First-principles data

Q: What does PBE+rVV10L give for trigonal Te in #152?
A: The volume of the conventional unit cell (3 atoms) is 100.2 Å³ and the volume per atom is 33.40 Å³.

Q: What does PET-OMat-S (machine-learned potential) give for VMnPt4Al2 in #99?
A: The volume of the conventional unit cell (8 atoms) is 117.6 Å³.

Q: What does r2SCAN+U+rVV10 give for Mn(HPO4)(OH) in #9?
A: The volume of the conventional unit cell is 344.2 Å³ and the number of formula units Z is 4.

Task: estimate the r2SCAN result for LaSnSbO6 in P312.
Answer: volume of the conventional unit cell 128.7 Å³, number of formula units Z 1 and volume per atom 14.30 Å³